DFT results

- monoclinic InAl2N3 (space group #9): r2SCAN meta-GGA max. EO coefficient rij 1.20 pm/V, largest EO figure of merit n³r 13.7 pm/V, max. EO figure of merit n³r/εr (εr parallel to the field) 1.46 pm/V
- monoclinic C8H22I6N2Sn2 (space group #15): r2SCAN+rVV10 calculated direct band gap 2.71 eV, calculated electronic band gap Eg with SOC included 2.47 eV
- Cu3Au(111)–monolayer arsenene interface: r2SCAN+rVV10 work per unit area to rigidly separate the interface 1.119 J/m2, interlayer distance 2.335 Å, contact work function 4.917 eV, vacuum level with the sheet relative to that without it -0.561 eV
- Fm-3m Mg2Sn(111) on I4/mmm OsAl2(101): r2SCAN+rVV10 with HSE06 band edges VBO (Mg2Sn − OsAl2) 0.06 eV, CBO (Mg2Sn − OsAl2) -0.94 eV
- monoclinic Gd2CrTiO6 (space group #14): r2SCAN+U average volume per atom 12 A^3/atom
- trigonal NiMnSe2 (space group #164): r2SCAN meta-GGA Mn quadrupolar coupling constant CQ (absolute value) 8.69 MHz, highest pure quadrupole resonance frequency of manganese 2.61 MHz, Vzz at the Se nucleus -3.75 ×10²¹ V/m², (Vxx − Vyy)/Vzz at the Se site 0.00
- cubic YTh3P4 (space group #221): r2SCAN meta-GGA perceptual lightness L* 55, colour parameter a* -3, b* coordinate in CIELAB colour space -10, C* (CIELAB color) 10
- VTc(111)/Ru(0001) stack: r2SCAN+rVV10 W_sep 5.07 J/m2, smallest cross-interface atomic separation 2.28 Å, contact potential difference (CPD) -1.17 eV